Computed values

| Formula | Space group | System | Theory | Remark | Result |
|---|---|---|---|---|---|
| Cu(100) on top of Cu₃VS₄(100) | - | - | r2SCAN+rVV10 | this method failed a lab check: work of separation | work of separation (WoS) 1.15 J m⁻² |
| BaZnPb | P6₃/mmc | Cu-on-Zn substitution, substitution level 1/8 | DFT-HSE06 | - | computed occupied-unoccupied gap 0.000 eV |
| LaTe on top of α-Ga₂O₃(0001) | - | - | DFT-r2SCAN | - | areal energy density of the interface -2.62 J m⁻² |
| HfZr₃Pd₂ | P4mm | - | SevenNet-0 (machine-learned potential) | - | wavenumber of the lowest-lying optical phonon at the Brillouin zone centre (negative if imaginary) 49.58 cm-1 |
| CdMgS₂ | P4/mmm | - | DFT (LDA) | - | wavenumber of the lowest-lying optical phonon at the Brillouin zone centre (negative if imaginary) 77.89 cm-1 |
| Zn₄V₂O₉ | P2₁ | N-on-O substitution, at (0.01, 0.18, 0.08), Wyckoff 2a | r2SCAN with HSE06 band edges | - | number of unpaired spins in charge state +1 0.00; number of unpaired spins in charge state 0 1; number of unpaired spins in charge state -1 0.00 |
| ZrTcO₄ | P2/c | - | DFT-r2SCAN | - | theoretical density 5.95 g/cm^3; decomposition energy (negative if stable) 74 meV per atom; atomisation energy per atom 6.52 eV atom⁻¹ |
| LaYAl2O6 | R32 | - | DFT-r2SCAN | - | average volume per atom 10.5 Å3/atom |
| nickel cobalt sulfide (NiCo₂S₄) | Fd-3m | (110) facet, outermost layer half a layer of S, subsurface half a layer of Co, half a layer of S and NiCoS₂ | DFT-r2SCAN | - | work function 5.46 eV |
| Fm-3m Al(110) on Pm-3m TlBr(110) | - | - | r2SCAN+rVV10 | this method failed a lab check: work of separation | work of separation (WoS) 0.639 J m⁻² |
| Mg5IrAu2 | Pbam | - | DFT-r2SCAN | - | width of the hyperbolic region 0.00 eV; mean interband ε″ (800–2500 nm) 58 |
| Co₃GaC | Pm-3m | neutral Ga-site vacancy, Ga-rich growth conditions | DFT-r2SCAN | - | formation energy E_f 2.19 eV |
| PdCuO₂ | R-3m | - | PET-OMat-S (machine-learned potential) | - | average volume per atom 11.4 Å3/atom |
| CsYZnTe₃ | Cmcm | - | r2SCAN+rVV10 | - | vibrational Helmholtz free energy at 50 K 17 meV per atom; vibrational Helmholtz free energy at 100 K 9 meV per atom; vibrational Helmholtz free energy at 200 K -22 meV per atom; vibrational Helmholtz free energy at 298 K -65 meV per atom; vibrational Helmholtz free energy at 600 K -240 meV per atom; vibrational Helmholtz free energy at 1000 K -533 meV per atom |
| CrCo7As24 | R-3 | - | DFT-r2SCAN | the magnetic order is undecided | largest atom-resolved magnetic moment 2.60 μ_B; saturation magnetization 0.00 T; absolute value of the spin polarization at EF 0.00 %; energy of the lowest non-ferromagnetic order relative to the ferromagnetic state -1 meV per magnetic atom |
| SmCrGe3 | P63/mmc | - | DFT-r2SCAN | - | rigidity modulus 51.2 GPa; Young's modulus 128 GPa; Poisson's ratio 0.25; theoretical density 7.39 g/cm^3; hydrostatic bulk modulus 82.5 GPa; universal anisotropy index (5G_V/GR + KV/KR − 6) 0.16 |
| NaBe4As3 | R-3m | - | RPA@r2SCAN | - | ΔEf -0.32 eV atom⁻¹ |
| Mg₂Ga₂Se₂S₃ | P-3m1 | - | r2SCAN+rVV10 | - | percentage lattice strain Δa/a at 1% volume dilatation 0.21; percent expansion of the c axis for 1% volume expansion 0.58 |
| Zn₂SeS | R3m | holes | HSE06 with spin–orbit coupling | - | highest power factor normalised by the relaxation time at room temperature 6.0 ×10¹⁰ W/(m K² s); highest power factor normalised by the relaxation time at 600 K 20 ×10¹⁰ W/(m K² s); highest power factor normalised by the relaxation time at 900 K 40 ×10¹⁰ W/(m K² s) |
| AsP3 | Cm | sheet, 2 layers | HSE06+D3(BJ) | - | computed lowest direct bandgap 1.739 eV |
| In4IBr3 | Cmmm | - | r2SCAN+rVV10 | - | average volume of indium atoms by Bader partitioning 31.6 Å^3; average volume of iodine atoms by Bader partitioning 48.1 Å^3; average volume of bromine atoms by Bader partitioning 39.2 Å^3 |
| BaHgSn2 | Cmcm | - | r2SCAN+rVV10 | - | ΔEf -0.54 eV atom⁻¹ |
| Rb2NaZrOF5 | I4mm | (100) surface, 12.3 Å film | DFT-PBEsol | - | surface electron affinity (EA) 1.75 eV |
| ScCuS₂ | R-3m | - | DFT-r2SCAN | - | wavenumber of the lowest-lying optical phonon at the Brillouin zone centre (negative if imaginary) 77.32 cm-1; ⟨ε∞⟩ 6.644; static refractive index n(0) averaged over directions 2.578 |
| CuGaF₆ | C2/m | - | r2SCAN+rVV10 | - | net magnetic moment μ 0.00 μ_B/atom |
| K₂AcLuSe₄ | P2/m | - | DFT-PBEsol | without LO-TO splitting | highest phonon wavenumber at q = 0 (without LO–TO splitting) 162 cm-1 |
| NaF | - | F migration by the vacancy mechanism, rock-salt, charge +1 | RPA+ on HSE06's orbitals | - | migration energy for a nearest-neighbour jump of 3.25 Å 0.86 eV |
| Tl₂VBr₄F₂ | I4/mmm | - | DFT-HSE06 | - | computed VBM–CBM gap 1.97 eV |
| MgZrPt₄Zn₂ | P4/mmm | - | DFT-r2SCAN | - | Im ε_inter at ħω = 0.5 eV 46; Im ε_inter at ħω = 0.75 eV 44; Im ε_inter at ħω = 1 eV 23; Im ε_inter at ħω = 1.25 eV 20; Im ε_inter at ħω = 1.5 eV 22; Im ε_inter at ħω = 2 eV 16 |
| ZrRuRhPt | Pmmm | - | DFT-r2SCAN | - | Vzz(Rh) -3.63 ×10²¹ V/m²; asymmetry parameter η of the Rh EFG tensor 0.30 |
| ScPtGe | Pnma | neutral native Pt interstitial, 24-atom cell, μi = μi(pure element) | DFT-r2SCAN | - | formation energy E_f 1.60 eV |
| Lu₂V₂O₇ | P1 | - | r2SCAN+U | without LO-TO splitting | highest phonon wavenumber at q = 0 (without LO–TO splitting) 850 cm-1 |